First-principles data

Calculations on ε-InSe in P-6m2 with PET-OMat-S+D3(BJ) (machine-learned potential) yield a cell volume V of 234.3 Å³ and a number of atoms in the cell of 8.